DFT results

Calculations on anti-CdI2-type Ti2O with PBEsol+DMFT yield a coefficient of the T-linear term in the electronic heat capacity of 2.943 mJ/(mol K²).